| compound | symmetry | method | result |
|---|---|---|---|
| Hf2ZrS6 | Cm | PET-MAD-S 1.6 (machine-learned potential) | unit cell volume (Z = 2) 407.7 Å³ |
| Co3Pd | C2/m | GGA-PBEsol | unit cell volume 185.0 Å³; number of formula units Z 4; volume per atom 11.56 Å³ |
| MoAu2 | Cmcm | GGA-PBEsol | volume of the conventional unit cell 195.5 Å³; number of atoms in the cell 12 |
| CoIn2IO8 | Cmmm | r²SCAN | conventional cell volume 285.8 Å³; number of formula units Z 2 |
| SnPtSe4 | Imma | GGA-PBEsol | unit cell volume 600.5 Å³; number of atoms in the cell 24 |
| ScGaAl6N8 | C2/m | GGA-PBEsol | cell volume V 283.5 Å³; number of formula units Z 2 |
| Ca2Pt3Si | R-3m | GGA-PBEsol | volume of the conventional unit cell (hexagonal axes) 316.6 Å³; number of atoms in the cell 18 |
| BaSrAsI | R3m | r²SCAN | volume of the unit cell (hexagonal axes) 469.6 Å³; number of formula units Z 3; volume per atom 39.13 Å³ |